Computed values

compound, space group, system, functional, remark, result
In5Al3Ni4, P-43m, -, r2SCAN meta-GGA, -, energy of formation -0.23 eV per atom
NiRuAl2, P4/mmm, -, r2SCAN meta-GGA, -, field gradient Vzz (Ni) 0.99 ×10²¹ V/m²; field gradient's asymmetry (Ni) 0.00; quadrupole coupling size (Ni) 3.87 MHz; highest NQR line (Ni) 1.94 MHz; field gradient Vzz (Ru) -0.74 ×10²¹ V/m²; field gradient's asymmetry (Ru) 0.00
AlRu3Sc3Ge2, P-62m, -, r2SCAN meta-GGA, "metallic, and in good metals electrons carry most of the heat", bulk over shear modulus 1.78; longitudinal sound speed 6.23 km/s; transverse sound speed 3.53 km/s; mean sound speed 3.93 km/s; Debye temperature 464 K; minimum lattice thermal conductivity 1.2 W/(m K)
KNaMnO2, Cccm, -, HSE06 hybrid DFT, -, calculated band gap 2.65 eV
CaLa2VO6, P21/c, -, r²SCAN+U, -, elastic constant (C46) 5.1 GPa
(001) Ti5C4O surface, Immm, 7.6 Å thick, HSEsol, -, calculated band gap 0.00 eV
Pd3As2S8, P-3m1, T = 300 K, r²SCAN+rVV10, -, frequency below which heat is carried (50%) 28 cm-1; frequency below which heat is carried (90%) 117 cm-1
Zr3CSe3, P2_1/m, -, r2SCAN meta-GGA, -, mean Bader basin volume (Zr) 13.3 Å³; mean Bader basin volume (C) 16.2 Å³; mean Bader basin volume (Se) 28.0 Å³
Ag2GeTe3, Cmc21, holes, r²SCAN with spin–orbit coupling, "The undoped crystal's own electrons and holes change the coefficient by 10 μV/K or more up to 10¹⁸ per cm³ at 300 K, up to 10¹⁹ at 600 K and up to 10²⁰ at 900 K, and the second set's often at heavier doping and lower temperature too. Those values, of which some even have their sign reversed, hang on the gap, and on giving electrons and holes the same relaxation time. r2SCAN usually makes a gap too narrow. HSE06 gives these bands a gap of 0.44 eV", Seebeck coefficient at 600 K (doping 1e+18 per cm³) -36 μV/K; Seebeck coefficient at 600 K (doping 1e+19 per cm³) 155 μV/K; Seebeck coefficient at 600 K (doping 1e+20 per cm³) 176 μV/K; Seebeck coefficient at 600 K (doping 1e+21 per cm³) 71 μV/K
GaFeMnNi3O8, R3m, -, r²SCAN+U, -, largest atomic moment 3.66 μB; magnetisation 0.33 T; lead of parallel spins over the best other order -89 meV per magnetic atom
perovskite gadolinium scandate, -, -, revPBE+D3, in its own antiferromagnetic order, net moment 0.00 μB per atom
NiPt2Ge, Fmmm, -, r2SCAN meta-GGA, -, plasma frequency 1.70 eV; rms Fermi velocity 2.60 ×10⁵ m/s; resistivity times mean free path 48.1 ×10⁻¹⁶ Ω m²; lowest plasma frequency 1.58 eV; highest plasma frequency 1.79 eV; resistivity times mean free path along best axis 43.4 ×10⁻¹⁶ Ω m²
ReLi2Cl6, Pnnm, -, r2SCAN meta-GGA, -, volume 21.8 Å³ per atom
Zr2S, P-3m1, -, HSE12s, -, volume 20.0 Å³ per atom
SnRhY4, C2/c, 119Sn Mössbauer spectrum, r2SCAN meta-GGA, -, isomer shift against CaSnO3 or SnO2 (Sn) 1.80 mm/s; quadrupole splitting (Sn) -1.16 mm/s; field gradient Vzz (Sn) 14.0 ×10²¹ V/m²; field gradient's asymmetry (Sn) 0.12
InCaKCl4, I4mm, -, r²SCAN+rVV10, -, "electrons per atom (filled shells, K 3p) 6.0; band centre from the valence band top (filled shells, K 3p) -12.26 eV; electrons per atom (filled shells, In 5s) 1.9; band centre from the valence band top (filled shells, In 5s) -1.78 eV; electrons per atom (filled shells, In 5p) 0.7; electrons per atom (filled shells, Cl 3p) 5.7"
In2ZnGeO6, R-3, -, r2SCAN meta-GGA, -, calculated band gap 2.03 eV
K2CaThSe4, P2/m, -, r²SCAN+rVV10, -, hole mass (along b) 1.1 m_e; hole mass (at 16° from the normal to the bc plane) 1.2 m_e; hole mass (at 16° from c) 4.4 m_e
rhombohedral calcium cyanamide (11-20) deposited on trigonal tin diselenide (0001), -, -, r²SCAN+rVV10 with HSE06 band edges, -, valence offset (film less substrate) 0.39 eV; conduction offset (film less substrate) 3.98 eV
aluminum antimonide (001) contacted by PtGa2, -, -, r²SCAN with HSE06 band edges, this method failed a lab check: a barrier's change between two contacts on one III–V crystal; this method failed a lab check: a barrier's change between two nitrides or other such compounds on Si or Ge, electron barrier 0.57 eV; hole barrier 1.01 eV
sanbornite (barium disilicate), -, -, r2SCAN meta-GGA, -, mean Bader basin volume (Ba) 27.0 Å³; mean Bader basin volume (Si) 2.8 Å³; mean Bader basin volume (O) 17.9 Å³
AuBaAs, P6_3/mmc, -, r²SCAN+rVV10, -, interband ε2 (0.5 eV) 10; interband ε2 (0.75 eV) 11; interband ε2 (1 eV) 9.9; interband ε2 (1.25 eV) 6.9; interband ε2 (1.5 eV) 7.9; interband ε2 (2 eV) 12
In2NaRbBr4, P2/m, -, r²SCAN+rVV10 shifted to the HSE06 gap, -, refractive index at long wavelengths 1.98; electronic permittivity 3.92; refractive index at 589 nm 2.07; birefringence at long wavelengths 0.024; birefringence at 589 nm 0.030; Abbe number 14
Au2RhCa8, C2/m, -, r2SCAN meta-GGA, -, absorption of a small sphere in water (400 to 700 nm) 43 μm²/μm³; absorption of a small sphere in water (700 to 1350 nm) 8.1 μm²/μm³
(100) Al4GaP5 surface, Imm2, terminated by Al4GaP5 over Al4GaP5, r2SCAN meta-GGA, -, outer atoms move out from slab middle (Ga) -0.45 Å; outer atoms move out from slab middle (P) 0.17 Å; outer atoms move out from slab middle (Al) -0.43 Å
CdNi6Ta, P4/mmm, cell parameters taken from TaNi6In, MACE-MPA-0 (machine-learned potential), -, lowest optical phonon at the zone centre (negative if imaginary) 102.8 cm⁻¹
RbLiHgBr4, P21/m, -, r²SCAN+rVV10, -, energy above hull 40 meV/atom; cohesive energy 2.58 eV/atom; density 4.78 g/cm³; formation energy with spin-orbit coupling -1.279 eV/atom
Sn2NpLiBr8, P2/m, -, HSE06 hybrid DFT, -, calculated least direct gap 3.22 eV
AgPt6Mn, P4/mmm, -, r²SCAN with spin–orbit coupling, -, magnetic anisotropy constant -1.79 MJ/m³; magnetic anisotropy energy -1.4 meV per magnetic atom
Al2IrCo3Mn2, P-4m2, -, r2SCAN meta-GGA, -, "sizes of spin moments (with spin-orbit coupling, Mn) 3.00 μB; sizes of spin moments (with spin-orbit coupling, Co) 1.02 μB; net spin moment (with spin-orbit coupling) 8.34 μB per formula unit"
RhNiScSi2, I-4m2, -, r2SCAN meta-GGA, -, permittivity at 633 nm (ε1) -2.4; permittivity at 633 nm (ε2) 17
Pt4Ti2HfSb4, I-42m, T = 600 K, r2SCAN meta-GGA, -, lattice thermal conductivity (a) 4.7 W/(m K); lattice thermal conductivity (b) 4.7 W/(m K); lattice thermal conductivity (c) 4.7 W/(m K)